When Co2F7K2Na (No. 5) is calculated with r2SCAN+U, the calculated band gap is 3.9 eV. When O11Se2V2 (No. 15) (300 K) is calculated with DFT (r2SCAN), the frequency below which heat is carried (50%) is 49 cm-1 and the frequency below which heat is carried (90%) is 169 cm-1. We ran DFT (r2SCAN) on CoIn3 (No. 62) and found that its plasma frequency is 2.67 eV, its rms Fermi velocity is 3.57 ×10⁵ m/s, its resistivity times mean free path is 27.4 ×10⁻¹⁶ Ω m², its lowest plasma frequency is 2.62 eV, its highest plasma frequency is 2.74 eV and its resistivity times mean free path along best axis is 26.7 ×10⁻¹⁶ Ω m². We ran DFT (r2SCAN) on GeHf2NiSi (No. 12) and found that its plasma frequency is 2.88 eV, its rms Fermi velocity is 2.93 ×10⁵ m/s, its resistivity times mean free path is 21.2 ×10⁻¹⁶ Ω m², its lowest plasma frequency is 2.73 eV, its highest plasma frequency is 3.11 eV and its resistivity times mean free path along best axis is 19.4 ×10⁻¹⁶ Ω m². When AuAg2Sn4 (C2/m) is calculated with PET-OMat-S (machine-learned potential), the shear modulus (Hill average) is 10.79 GPa, the Young's modulus (Hill average) is 30.42 GPa, the Poisson's ratio (Hill average) is 0.410, the longitudinal speed of sound in a polycrystal is 2.853 km/s, the transverse speed of sound in a polycrystal is 1.113 km/s and the elastic Debye temperature is 129.9 K. When the neutral v(Ga) defect in F6GaIn (No. 148) (gallium chemical potential at its upper limit) is calculated with DFT (r2SCAN), the unrelaxed formation energy is 15.86 eV and the change of net moment is 1 μB. We ran DFT (r2SCAN) on Cs4OTl2 (No. 166) and found that its calculated band gap with spin-orbit coupling is 0.26 eV. We ran r2SCAN+rVV10 on PbSnSeTe (P63mc) and found that its volume is 38 Å³/atom.